DFT results

[r2SCAN+rVV10 shifted to the HSE06 gap] Ca4SbAsBr2 [P2/m]: refractive index in the long-wavelength limit = 2.43, optical permittivity ε_opt = 5.92, refractive index at 589 nm = 2.80, static electronic birefringence = 0.072, double refraction for 589 nm light = 0.250, lowest photon energy with direct absorption coefficient α_dir ≥ 1 μm⁻¹ = 1.84 eV